Computed values

Q: What does r2SCAN meta-GGA give for the cadmium tin selenide CdSnSe [Cmme, orthorhombic]?
A: The atomic volume is 26.3 Å³ per atom.

Task: estimate the r2SCAN+rVV10 result for K2CoS2 [Ibam].
Answer: energy above the hull (EAH) 0.0 meV per atom, cohesive energy per atom 3.65 eV per atom and volumetric mass density 2.67 g/cm3